DFT results

dielectric-dependent PBE0 predicts that the amorphous MgSiO3/monolayer WSe2 interface (remark: a learned potential made the glass; this method failed its lab check) has a calculated insulator band gap of 7.860 eV. dielectric-dependent PBE0 predicts that the amorphous Si0.8Tm0.2O1.9/Si interface (remark: a learned potential made the glass; this method failed its lab check; 4f levels left out) has a calculated insulator band gap of 8.405 eV. dielectric-dependent PBE0 gives amorphous Lu0.7Hf0.3O1.65 on GaN (remark: a learned potential made the glass) a calculated insulator band gap of 5.794 eV. dielectric-dependent PBE0 gives the amorphous Al0.8P0.2O1.7/Si interface (remark: a learned potential made the glass; this method failed its lab check) a calculated insulator band gap of 8.116 eV. dielectric-dependent PBE0 predicts that amorphous Y0.9Al0.1O1.29N0.14 on 4H-SiC (remark: a learned potential made the glass) has a calculated insulator band gap of 4.373 eV. dielectric-dependent PBE0 gives the amorphous Y0.6B0.4O0.91N0.39/GaN interface (remark: a learned potential made the glass) a calculated insulator band gap of 4.865 eV. dielectric-dependent PBE0 gives the amorphous Lu2Si2O7/4H-SiC interface (remark: a learned potential made the glass) a calculated insulator band gap of 7.420 eV. dielectric-dependent PBE0 predicts that amorphous B0.5Ti0.5O1.07N0.46 on 4H-SiC (remark: a learned potential made the glass) has a calculated insulator band gap of 4.067 eV. dielectric-dependent PBE0 predicts that the amorphous MgTiO3/GaN interface (remark: a learned potential made the glass) has a calculated insulator band gap of 5.235 eV. dielectric-dependent PBE0 gives amorphous Be0.8La0.2O1.1 on GaN (remark: a learned potential made the glass) a calculated insulator band gap of 7.052 eV.